{"compound": "In1 Ni2 Y1", "space_group": "Pmma, no. 51", "method": "r2SCAN", "energy above the hull (EAH) [meV per atom]": 0.0, "cohesive energy of the solid [eV per atom]": 4.42, "density of states at the Fermi energy [per eV per atom]": 0.69, "unrenormalised electronic heat capacity coefficient [mJ/(mol K²)]": 6.48, "mass per unit volume [g/cc]": 7.56}
{"compound": "LaSc2Cu4Al", "space_group": "R-3m", "method": "r2SCAN", "energy above the hull (EAH) [meV per atom]": 87, "cohesive energy of the solid [eV per atom]": 4.13, "density of states at the Fermi energy [per eV per atom]": 0.63, "unrenormalised electronic heat capacity coefficient [mJ/(mol K²)]": 11.92, "mass per unit volume [g/cc]": 5.70}